[HSE06 hybrid DFT] K2Pt(IO3)6 [R-3]: theoretical VBM–CBM gap = 4.06 eV
[r2SCAN meta-GGA] Ag14RhI3F12 [C2/m]: theoretical VBM–CBM gap = 0.00 eV
[HSE06 hybrid DFT] CN2S2Cl2 [P21/m]: theoretical VBM–CBM gap = 1.84 eV
[evGW0@r2SCAN] Ba2Ca2SiGeSe8 [Pm], cell parameters taken from Ba2Ca2SiGeS8: theoretical VBM–CBM gap = 3.00 eV